Simulation summary

Formula	Space group	Case	Theory	Remark	Result
rhombohedral Na2AgInBr6	R3, no. 146	-	r2SCAN+rVV10	-	electrons per atom (filled shells, Ag 4d) 9.9; band centre from the valence band top (filled shells, Ag 4d) -1.94 eV; electrons per atom (filled shells, In 5s) 0.9; band centre from the valence band top (filled shells, In 5s) -6.02 eV; electrons per atom (filled shells, In 5p) 1.5; electrons per atom (filled shells, Br 4p) 5.5
CuCrV4O12	C2	-	r2SCAN+U	-	quadrupole coupling size (Cr) 3.63 MHz; highest NQR line (Cr) 1.83 MHz
tetragonal Ba2Mg3Sb2O2	I4/mmm, no. 139	-	rMS-RPBEl	doubtful: it includes the strain energy of another functional's geometry	energy of formation -1.47 eV per atom
Ti2Ag	I4/mmm	at 300 K	r²SCAN	-	median speed (heat carriers along the best direction) 2.1 km/s; median lifetime (heat carriers along the best direction) 5.0 ps
triclinic TlGeClF6	P1, no. 1	-	r²SCAN	-	mean Bader charge (Tl) 1.78 e; mean Bader charge (Ge) 2.79 e; mean Bader charge (Cl) -0.32 e; mean Bader charge (F) -0.71 e
NiSiO3	C2/c	-	r2SCAN+U shifted to the HSE06 gap	-	onset of direct absorption at 1 per μm 5.31 eV; calculated onset above band gap 0.43 eV; onset of direct absorption at 10 per μm 6.13 eV; direct absorption at 589 nm 0.00 per μm; efficiency of an ideal solar cell 0.5 μm thick by direct absorption 0.0 %
NbGe2	I4/mmm	-	SCAN	-	density of states within about 0.2 eV of the Fermi level 0.297 states/eV per atom; mean Fermi velocity 7.314 10⁵ m/s
film of SiC2N4 (111) on SrCaGe (001)	-	-	r2SCAN+rVV10 with HSE06 band edges	-	valence offset (film less substrate) -3.84 eV; conduction offset (film less substrate) 0.87 eV
monoclinic MgRh2	Cm, no. 8	-	r²SCAN	-	calculated band gap 0.00 eV
monoclinic AgCd2GaTe2S2	Cm, no. 8	start: HSE06	GW (G0W0 from HSE06)	-	calculated band gap 0.98 eV
triclinic C6H4F8N2P4	P-1, no. 2	-	r2SCAN+rVV10	-	distance to the next valence band 0.05 eV
orthorhombic Cu3PSe2S2	Pmn2_1, no. 31	-	r2SCAN+rVV10	-	volume 18.4 Å³ per atom
Cd5S3Te2	I-4m2	-2.25% uniaxial strain along [001], other dimensions held	PBEsol	-	lowest optical phonon at the zone centre (negative if imaginary) 24.34 cm⁻¹
RbNpTaO6	Imma	-	r2SCAN+U	-	sizes of spin moments (with spin-orbit coupling, Np) 0.97 μB
tetragonal LaMnO4	I4_1/amd, no. 141	-	r2SCAN+U	-	elastic constant (C11) 180 GPa; elastic constant (C12) 41.3 GPa; elastic constant (C13) 80.4 GPa; elastic constant (C33) 292 GPa; elastic constant (C44) 35.8 GPa; elastic constant (C66) 5.6 GPa
tetragonal BaIrAuSb2	P4/nmm, no. 129	-	r2SCAN+rVV10	-	unscreened plasma energy of free electrons 4.62 eV; least unscreened plasma energy over polarisations 3.54 eV; lowest plasmon 12.30 eV; sunlight absorbed by an opaque piece 47 %; daylight through a 10 nm film 38 %; width of hyperbolic range 0.00 eV
triclinic thallium antimony disulfide	-	-	r2SCAN+rVV10	-	elastic constant (C11) 47.9 GPa; elastic constant (C12) 15.7 GPa; elastic constant (C13) 11.3 GPa; elastic constant (C22) 39.5 GPa; elastic constant (C23) 15.3 GPa; elastic constant (C33) 69.8 GPa
tetragonal Y3Rh2B2N3	I4/mmm, no. 139	-	r²SCAN	-	elastic constant (C11) 279 GPa; elastic constant (C12) 123 GPa; elastic constant (C13) 147 GPa; elastic constant (C33) 380 GPa; elastic constant (C44) 104 GPa; elastic constant (C66) 127 GPa
orthorhombic Pb2NiNpO8	Cmmm, no. 65	-	r2SCAN+U shifted to the HSE06 gap	-	calculated onset above band gap 0.59 eV; onset of direct absorption at 10 per μm 3.52 eV; direct absorption at 589 nm 0.00 per μm; efficiency of an ideal solar cell 0.5 μm thick by direct absorption 4.0 %
orthorhombic Ti6Ge5	Ibam, no. 72	-	phonons alone in r2SCAN, at 300 K	-	mean free path of electrons at 300 K in r2SCAN, with any correction for spin-orbit coupling 1.5 nm; phonon-limited resistivity at 300 K in r2SCAN, with any correction for spin-orbit coupling 175.29 μΩ cm
AcZn2PN4	I-42m	+1.5% biaxial strain in the (100) plane	PBEsol	-	energy relative to the unstrained cell 3.829 meV/atom; mean in-plane stress, positive in tension 3.237 GPa
Sc3Rh2Al9	Immm	-	r²SCAN	-	mean Bader basin volume (Sc) 12.0 Å³; mean Bader basin volume (Rh) 29.4 Å³; mean Bader basin volume (Al) 15.7 Å³
rhombohedral Ge6AsNO8F6	R3, no. 146	-	HSE06	-	median energy of the optical transitions 8.312 eV
Gd2S3-type Y2O3	Pnma	Y vacancy, site 4c at 0.18 0.25 0.2, in the growth that favours it most	r2SCAN with HSE06 band edges	further charges may be stable	formation energy with Fermi level in mid gap 0.96 eV
Rb2Tl2PbCl6	C2/m	-	r2SCAN shifted to the HSE06 gap + spin-orbit coupling	-	onset of direct absorption at 1 per μm 3.76 eV; calculated onset above band gap 0.13 eV; onset of direct absorption at 10 per μm 3.88 eV; direct absorption at 589 nm 0.00 per μm; efficiency of an ideal solar cell 0.5 μm thick by direct absorption 0.3 %
sinoite (disilicon dinitride oxide)	-	H_{i}-V_{O} complex	HSE06	v_O–H_i(+3) is lower with its parts further apart	net spin moment (charge +3) 0 μB
monoclinic Ca5CAs2	P2_1/m, no. 11	-	r²SCAN	the magnetic order is undecided	net moment 0.01 μB per atom
hexagonal vanadium(II) selenide (VSe)	P6_3/mmc, no. 194	-	r²SCAN	-	rms displacement at 298 K (V, c) 0.082 Å; rms displacement at 298 K (V, perpendicular to c) 0.082 Å; rms displacement at 298 K (Se, c) 0.079 Å; rms displacement at 298 K (Se, perpendicular to c) 0.074 Å
rhombohedral MgSc4Ir2	R-3m, no. 166	-	MACE-MPA-0 (machine-learned potential)	-	volume 19.8 Å³ per atom
tetragonal ScMg2ZrAg2Au2	P-4m2, no. 115	-	r²SCAN	-	permittivity at 633 nm (ε1) -3.2; permittivity at 633 nm (ε2) 12
orthorhombic RbSr2RuO5	Immm, no. 71	-	r²SCAN	-	field gradient Vzz (Rb) 9.34 ×10²¹ V/m²; field gradient's asymmetry (Rb) 0.19; quadrupole coupling size (Rb) 30.1 MHz; highest NQR line (Rb) 15.2 MHz; field gradient Vzz (Sr) 3.88 ×10²¹ V/m²; field gradient's asymmetry (Sr) 0.46
tetragonal hafnium(IV) silicate (HfSiO4)	I4_1/amd, no. 141	B_{Si}-B_{Si} complex	HSE06	the host may rearrange around B_Si–B_Si(+1); a lower state of B_Si–B_Si(+1) may be missing	net spin moment (charge +1) 1 μB